DFT results

- HfCa<sub>4</sub>N<sub>4</sub> [P-1]: r2SCAN zz component of the Hf electric-field-gradient tensor in its principal axis system -19.2 ×10²¹ V/m², asymmetry parameter η of the Hf EFG tensor 0.16, magnitude of C<sub>Q</sub>(Hf) 1568 MHz, position of the highest-frequency peak in the hafnium NQR spectrum 335 MHz
- CaTi4S8 [C2/m]: r2SCAN zz component of the Ca electric-field-gradient tensor in its principal axis system -2.86 ×10²¹ V/m², asymmetry parameter η of the Ca EFG tensor 0.13, magnitude of C<sub>Q</sub>(Ca) 2.82 MHz, position of the highest-frequency peak in the calcium NQR spectrum 0.603 MHz
- AlNiHf [P-62m]: r2SCAN zz component of the Hf electric-field-gradient tensor in its principal axis system 10.4 ×10²¹ V/m², asymmetry parameter η of the Hf EFG tensor 0.46, magnitude of C<sub>Q</sub>(Hf) 847 MHz, position of the highest-frequency peak in the hafnium NQR spectrum 178 MHz, zz component of the Al electric-field-gradient tensor in its principal axis system 0.89 ×10²¹ V/m², asymmetry parameter η of the Al EFG tensor 0.27
- C<sub>13</sub>H<sub>10</sub>CdCl<sub>2</sub>N<sub>6</sub> [P-1]: r2SCAN+rVV10 zz component of the Cd electric-field-gradient tensor in its principal axis system -8.23 ×10²¹ V/m², asymmetry parameter η of the Cd EFG tensor 0.56
- Rh<sub>6</sub>Ce<sub>2</sub>P [Fm-3m]: r2SCAN zz component of the Ce electric-field-gradient tensor in its principal axis system 0.00 ×10²¹ V/m², zz component of the Rh electric-field-gradient tensor in its principal axis system -5.45 ×10²¹ V/m², asymmetry parameter η of the Rh EFG tensor 0.00, zz component of the P electric-field-gradient tensor in its principal axis system 0.00 ×10²¹ V/m²
- GaAu<sub>3</sub>Mn [Cmcm]: r2SCAN zz component of the Mn electric-field-gradient tensor in its principal axis system -0.69 ×10²¹ V/m², asymmetry parameter η of the Mn EFG tensor 0.15, magnitude of C<sub>Q</sub>(Mn) 5.47 MHz, position of the highest-frequency peak in the manganese NQR spectrum 1.63 MHz, zz component of the Ga electric-field-gradient tensor in its principal axis system -1.10 ×10²¹ V/m², asymmetry parameter η of the Ga EFG tensor 0.55
- Sn<sub>4</sub>PtRhSr<sub>2</sub> [Amm2]: r2SCAN zz component of the Rh electric-field-gradient tensor in its principal axis system -3.19 ×10²¹ V/m²
- Sc2GaAlC [P4/mmm]: r2SCAN zz component of the Sc electric-field-gradient tensor in its principal axis system -8.70 ×10²¹ V/m², asymmetry parameter η of the Sc EFG tensor 0.10, magnitude of C<sub>Q</sub>(Sc) 46.3 MHz, position of the highest-frequency peak in the scandium NQR spectrum 9.91 MHz, zz component of the Ga electric-field-gradient tensor in its principal axis system -2.59 ×10²¹ V/m², asymmetry parameter η of the Ga EFG tensor 0.00
- Ta2Nb2C3 [C2/m]: r2SCAN zz component of the Ta electric-field-gradient tensor in its principal axis system 9.63 ×10²¹ V/m², asymmetry parameter η of the Ta EFG tensor 0.20, magnitude of C<sub>Q</sub>(Ta) 738 MHz, position of the highest-frequency peak in the tantalum NQR spectrum 158 MHz, zz component of the Nb electric-field-gradient tensor in its principal axis system -4.89 ×10²¹ V/m², asymmetry parameter η of the Nb EFG tensor 0.12
- AuCaAs [P6<sub>3</sub>/mmc]: r2SCAN zz component of the Ca electric-field-gradient tensor in its principal axis system 0.14 ×10²¹ V/m², asymmetry parameter η of the Ca EFG tensor 0.00, magnitude of C<sub>Q</sub>(Ca) 0.135 MHz, position of the highest-frequency peak in the calcium NQR spectrum 0.029 MHz, zz component of the As electric-field-gradient tensor in its principal axis system -15.5 ×10²¹ V/m², asymmetry parameter η of the As EFG tensor 0.00
- Bi<sub>12</sub>Pt<sub>4</sub>Sr [Im-3]: r2SCAN+rVV10 zz component of the Sr electric-field-gradient tensor in its principal axis system 0.00 ×10²¹ V/m², zz component of the Bi electric-field-gradient tensor in its principal axis system 9.88 ×10²¹ V/m², asymmetry parameter η of the Bi EFG tensor 0.82, magnitude of C<sub>Q</sub>(Bi) 101 MHz, position of the highest-frequency peak in the bismuth NQR spectrum 15.9 MHz
- GaFeMn [Pnma]: r2SCAN zz component of the Ga electric-field-gradient tensor in its principal axis system 5.17 ×10²¹ V/m², asymmetry parameter η of the Ga EFG tensor 0.31, magnitude of C<sub>Q</sub>(Ga) 21.4 MHz, position of the highest-frequency peak in the gallium NQR spectrum 10.8 MHz
- GaPtCe [Pnma]: r2SCAN zz component of the Ga electric-field-gradient tensor in its principal axis system 5.90 ×10²¹ V/m², asymmetry parameter η of the Ga EFG tensor 0.33, magnitude of C<sub>Q</sub>(Ga) 24.4 MHz, position of the highest-frequency peak in the gallium NQR spectrum 12.4 MHz
- V3InC [Cmcm]: r2SCAN zz component of the In electric-field-gradient tensor in its principal axis system 14.7 ×10²¹ V/m², asymmetry parameter η of the In EFG tensor 0.27, magnitude of C<sub>Q</sub>(In) 274 MHz, position of the highest-frequency peak in the indium NQR spectrum 45.3 MHz, zz component of the C electric-field-gradient tensor in its principal axis system 0.61 ×10²¹ V/m², asymmetry parameter η of the C EFG tensor 0.21
- ErPdIn [P-62m]: r2SCAN zz component of the In electric-field-gradient tensor in its principal axis system -6.11 ×10²¹ V/m², asymmetry parameter η of the In EFG tensor 0.58, magnitude of C<sub>Q</sub>(In) 114 MHz, position of the highest-frequency peak in the indium NQR spectrum 18.5 MHz
- Cs3VO(CO3)(O2)2 [Cm]: r2SCAN zz component of the V electric-field-gradient tensor in its principal axis system 4.72 ×10²¹ V/m², asymmetry parameter η of the V EFG tensor 0.48, magnitude of C<sub>Q</sub>(V) 5.94 MHz, position of the highest-frequency peak in the vanadium NQR spectrum 1.24 MHz, zz component of the C electric-field-gradient tensor in its principal axis system 2.79 ×10²¹ V/m², asymmetry parameter η of the C EFG tensor 0.44
- MnNb<sub>2</sub>Si<sub>3</sub> [P6<sub>3</sub>/mmc]: r2SCAN zz component of the Nb electric-field-gradient tensor in its principal axis system -2.69 ×10²¹ V/m², asymmetry parameter η of the Nb EFG tensor 0.00, magnitude of C<sub>Q</sub>(Nb) 20.8 MHz, position of the highest-frequency peak in the niobium NQR spectrum 3.46 MHz, zz component of the Mn electric-field-gradient tensor in its principal axis system -4.28 ×10²¹ V/m², asymmetry parameter η of the Mn EFG tensor 0.00
- CrB-type PdZr: r2SCAN zz component of the Zr electric-field-gradient tensor in its principal axis system 1.94 ×10²¹ V/m², asymmetry parameter η of the Zr EFG tensor 0.65, magnitude of C<sub>Q</sub>(Zr) 8.25 MHz, position of the highest-frequency peak in the zirconium NQR spectrum 2.31 MHz
- Nb2Fe3Zn [R-3m]: r2SCAN zz component of the Nb electric-field-gradient tensor in its principal axis system 0.81 ×10²¹ V/m², asymmetry parameter η of the Nb EFG tensor 0.00, magnitude of C<sub>Q</sub>(Nb) 6.25 MHz, position of the highest-frequency peak in the niobium NQR spectrum 1.04 MHz, zz component of the Fe electric-field-gradient tensor in its principal axis system -4.95 ×10²¹ V/m², asymmetry parameter η of the Fe EFG tensor 0.12
- Cu<sub>2</sub>Mg<sub>3</sub>Sr<sub>2</sub> [C2/m]: r2SCAN zz component of the Sr electric-field-gradient tensor in its principal axis system -3.75 ×10²¹ V/m², asymmetry parameter η of the Sr EFG tensor 0.89, magnitude of C<sub>Q</sub>(Sr) 27.6 MHz, position of the highest-frequency peak in the strontium NQR spectrum 4.29 MHz, zz component of the Cu electric-field-gradient tensor in its principal axis system 2.84 ×10²¹ V/m², asymmetry parameter η of the Cu EFG tensor 0.57
- Au<sub>2</sub>AgSr<sub>3</sub> [Cmmm]: r2SCAN zz component of the Ag electric-field-gradient tensor in its principal axis system 1.03 ×10²¹ V/m², asymmetry parameter η of the Ag EFG tensor 0.54
- CaSnP<sub>2</sub>O<sub>8</sub> [P-3]: r2SCAN zz component of the P electric-field-gradient tensor in its principal axis system -3.60 ×10²¹ V/m², asymmetry parameter η of the P EFG tensor 0.00
- AmLi<sub>4</sub>Sb<sub>2</sub> [R-3m]: r2SCAN zz component of the Sb electric-field-gradient tensor in its principal axis system 2.65 ×10²¹ V/m², asymmetry parameter η of the Sb EFG tensor 0.00, magnitude of C<sub>Q</sub>(Sb) 34.8 MHz, position of the highest-frequency peak in the antimony NQR spectrum 10.4 MHz
- ZrPbGeO<sub>5</sub> [C2/c]: r2SCAN zz component of the Ge electric-field-gradient tensor in its principal axis system 2.17 ×10²¹ V/m², asymmetry parameter η of the Ge EFG tensor 0.05, magnitude of C<sub>Q</sub>(Ge) 10.3 MHz, position of the highest-frequency peak in the germanium NQR spectrum 1.71 MHz